DFT results

TiZnAl5As7 in No. 1
functional: r2SCAN+rVV10
cell volume: 320.2 Å³
number of atoms in the cell: 14
volume per atom: 22.87 Å³

ZrLiSi in No. 187
functional: PET-OMAD-S (machine-learned potential)
cell volume: 47.14 Å³
number of atoms in the cell: 3

Mg3Al in Pm-3m
functional: AM05
cell volume (4 atoms): 83.14 Å³

Ba3Al2Si2 in No. 71
functional: r2SCAN+rVV10
cell volume: 436.8 Å³
number of formula units Z: 2
volume per atom: 31.20 Å³

VW4C5 in R-3m
functional: r2SCAN
cell volume (hexagonal axes): 301.8 Å³
number of atoms in the cell: 30

ScAl3O6 in No. 61
functional: r2SCAN
cell volume: 844.8 Å³
number of formula units Z: 8
volume per atom: 10.56 Å³

YScInN3 in No. 156
functional: r2SCAN
cell volume (Z = 1): 77.15 Å³

Ba3SrAu2O4I2 in No. 8
functional: optB88-vdW
cell volume: 674.9 Å³
number of atoms in the cell: 24

VMnIn2 in No. 127
functional: r2SCAN
cell volume: 296.8 Å³
number of atoms in the cell: 16

Li2CoSn in P-3m1
functional: PBE
cell volume (Z = 4): 265.9 Å³

KAlTe2 in No. 122
functional: HSEsol
cell volume (16 atoms): 564.0 Å³

Ba4BiI5 in No. 71
functional: PBEsol
cell volume (20 atoms): 941.3 Å³

TaInS2 in No. 187
functional: AM05
cell volume (Z = 1): 81.76 Å³

Sc6CdB2Sb in No. 123
functional: PET-OMAD-S (machine-learned potential)
cell volume: 195.6 Å³
number of atoms in the cell: 10
volume per atom: 19.56 Å³

Ta3NbW2 in No. 123
functional: r2SCAN+rVV10
cell volume (6 atoms): 102.4 Å³

LiNaCl2 in No. 122
functional: r2SCAN
cell volume: 389.1 Å³
number of formula units Z: 4
volume per atom: 24.32 Å³